First-principles data

* Sr2NiAgSi6 (Amm2, No. 38): HSE06 computed band gap 0.00 eV